First-principles data

| formula | symmetry | functional | ΔH_f [eV per atom] |
|---|---|---|---|
| Cs1 F7 Gd2 | Cmmm | DFT-r2SCAN | -4.11 |
| As4 Cu1 La2 Pd3 | P-4m2 | DFT-r2SCAN | -0.94 |
| Ge7 Ir2 La3 | Cmmm | DFT-r2SCAN | -0.75 |
| Ag2 Al2 Cu1 | C2/m | PET-OMat-S (machine-learned potential) | -0.07 |